At the r²SCAN+rVV10 level, amorphous Ge–Te–Se (44 at.% Ge, 50 at.% Te and 6 at.% Se) (remark: a learned potential made the glass; its conductivities tend to be high) shows a Cahill minimum lattice thermal conductivity at 300 K of 0.30 W/m·K, a high-temperature amorphous limit of thermal conductivity (Cahill–Pohl) of 0.31 W/m·K, a longitudinal speed of sound of 2.53 km/s and a shear sound velocity of 1.41 km/s.
At the r²SCAN+rVV10 level, amorphous SiYAlOx (Si:Y:Al = 57:27:16) (remark: a learned potential made the glass) shows a Cahill minimum lattice thermal conductivity at 300 K of 1.1 W/m·K, a high-temperature amorphous limit of thermal conductivity (Cahill–Pohl) of 1.2 W/m·K, a longitudinal speed of sound of 5.76 km/s and a shear sound velocity of 3.24 km/s.
At the r²SCAN+rVV10 level, amorphous TaHfOx (Ta:Hf = 71:29) (remark: a learned potential made the glass) shows a Cahill minimum lattice thermal conductivity at 300 K of 0.79 W/m·K, a high-temperature amorphous limit of thermal conductivity (Cahill–Pohl) of 0.85 W/m·K, a longitudinal speed of sound of 4.13 km/s and a shear sound velocity of 2.27 km/s.
At the r²SCAN+rVV10 level, amorphous In–Ge–Te–Se (11 at.% In, 44 at.% Ge, 18 at.% Te and 27 at.% Se) (remark: a learned potential made the glass; its conductivities tend to be high) shows a Cahill minimum lattice thermal conductivity at 300 K of 0.36 W/m·K, a high-temperature amorphous limit of thermal conductivity (Cahill–Pohl) of 0.37 W/m·K, a longitudinal speed of sound of 2.92 km/s and a shear sound velocity of 1.60 km/s.
At the r²SCAN+rVV10 level, amorphous SiC9 (2.062 g/cm3) (remark: a learned potential made the glass) shows a Cahill minimum lattice thermal conductivity at 300 K of 1.6 W/m·K, a high-temperature amorphous limit of thermal conductivity (Cahill–Pohl) of 2.6 W/m·K, a longitudinal speed of sound of 10.7 km/s and a shear sound velocity of 6.21 km/s.
According to r²SCAN+rVV10, amorphous SiAlBBaOx (Si:Al:B:Ba = 52:30:10:8) (remark: a learned potential made the glass) has a Cahill minimum lattice thermal conductivity at 300 K of 1.0 W/m·K, a high-temperature amorphous limit of thermal conductivity (Cahill–Pohl) of 1.2 W/m·K, a longitudinal speed of sound of 5.67 km/s and a shear sound velocity of 3.19 km/s.
According to r²SCAN+rVV10, amorphous Al-Si-O-N (cation ratio Al:Si = 80:20, N/(N+O) = 0.5) (remark: a learned potential made the glass) has a Cahill minimum lattice thermal conductivity at 300 K of 1.5 W/m·K, a high-temperature amorphous limit of thermal conductivity (Cahill–Pohl) of 2.1 W/m·K, a longitudinal speed of sound of 8.82 km/s and a shear sound velocity of 4.98 km/s.
According to r²SCAN+rVV10, amorphous Sb55Ga11Se18Te16 (remark: a learned potential made the glass; its conductivities tend to be high) has a Cahill minimum lattice thermal conductivity at 300 K of 0.29 W/m·K, a high-temperature amorphous limit of thermal conductivity (Cahill–Pohl) of 0.30 W/m·K, a longitudinal speed of sound of 2.54 km/s and a shear sound velocity of 1.40 km/s.
According to r²SCAN+rVV10, amorphous NbBiLaZnOx (Nb:Bi:La:Zn = 47:24:15:14) (remark: a learned potential made the glass) has a Cahill minimum lattice thermal conductivity at 300 K of 0.72 W/m·K, a high-temperature amorphous limit of thermal conductivity (Cahill–Pohl) of 0.78 W/m·K, a longitudinal speed of sound of 4.05 km/s and a shear sound velocity of 2.10 km/s.
At the r²SCAN+rVV10 level, amorphous Hf72Sr28 oxynitride with 18% N (remark: a learned potential made the glass) shows a Cahill minimum lattice thermal conductivity at 300 K of 0.77 W/m·K, a high-temperature amorphous limit of thermal conductivity (Cahill–Pohl) of 0.84 W/m·K, a longitudinal speed of sound of 4.38 km/s and a shear sound velocity of 2.23 km/s.
According to r²SCAN+rVV10, amorphous SiAlSrOx (Si:Al:Sr = 70:15:15) (remark: a learned potential made the glass) has a Cahill minimum lattice thermal conductivity at 300 K of 0.99 W/m·K, a high-temperature amorphous limit of thermal conductivity (Cahill–Pohl) of 1.1 W/m·K, a longitudinal speed of sound of 5.47 km/s and a shear sound velocity of 3.27 km/s.
At the r²SCAN+rVV10 level, amorphous Si–As–Se (45 at.% Si, 25 at.% As and 30 at.% Se) (remark: a learned potential made the glass; its conductivities tend to be high) shows a Cahill minimum lattice thermal conductivity at 300 K of 0.49 W/m·K, a high-temperature amorphous limit of thermal conductivity (Cahill–Pohl) of 0.51 W/m·K, a longitudinal speed of sound of 3.68 km/s and a shear sound velocity of 2.13 km/s.